Simulation summary

When Y₄BiAs₃ in P6₃/mmc is calculated with r2SCAN+rVV10, the ratio of absorption cross-section to particle volume for a small sphere suspended in water at wavelengths of 400 to 700 nm is 12 μm²/μm³ and the ratio of absorption cross-section to particle volume for a small sphere suspended in water at wavelengths of 700 to 1350 nm is 6.0 μm²/μm³.
When Ti₂PdPtGe₂ in Pm is calculated with r²SCAN, the Pd–Ge nearest-neighbor distance is 2.55 Å, the Ti–Pd nearest-neighbor distance is 2.56 Å and the Pt–Ge nearest-neighbor distance is 2.57 Å.
We ran r2SCAN+rVV10 on Fm-3m NiSi2(110) on P42/mnm MgF2(110) and found that its d_min (film–substrate) is 2.31 Å and its dipole-induced potential shift at the interface is 0.21 eV.
When Sr₂CN₂H₂ in P-3m1 is calculated with HSE, the E_f is -0.8 eV per atom.
When the zircon-type YVO₄(100)/rhombohedral In₅Cl₉(10-11) interface is calculated with r2SCAN+rVV10, the work of separation (WoS) is 0.303 J m⁻², the d_min (film–substrate) is 2.52 Å and the dipole-induced potential shift at the interface is -0.779 eV.
We ran r2SCAN+rVV10 on Na3HoBr6 in R3 and found that its E_f is -1.9 eV per atom.
When ZrV6Sn4 in R-3m is calculated with r²SCAN, the net magnetization is 0.021 T and the P(E_F) is 17 %.
We ran HSE on BaFeN₃ in Cmcm and found that its electronic dielectric constant is 8.08, its refractive index is 2.84, its optical anisotropy Δn is 1.002, its sub-bandgap reflectance is 0.230 and its high-frequency polarizability α_∞ is 12.7 Å³ per formula unit.
We ran r²SCAN on a small electron polaron in Cu₂GaAlSe₂S₂ in C2 (remark: no self-trapped carrier was found) and found that its self-trapping energy E_ST is 0.00 eV.
When a dilute Cr solute in MnGa4 in Im-3m is calculated with r²SCAN (remark: it replaces Mn), the ΔH_sol at saturation is 0.02 eV, the solute relaxation volume is 2.0 Å³ per solute atom and the impurity magnetic moment is 1.4 μ_B.
We ran r²SCAN on Tb₃CuSiS₇ in P6₃ (remark: 4f levels left out) and found that its E_above_hull is 0.0 meV/atom and its density is 5.44 g cm⁻³. Experiment gives it a density of 5.493 g/cm³ (hexagonal, calculated from X-ray cell).
We ran r2SCAN + spin-orbit coupling on Zn₅Te₄S in Imm2 and found that its undoped Seebeck coefficient at 900 K in the density-of-states scattering model is -727 uV/K.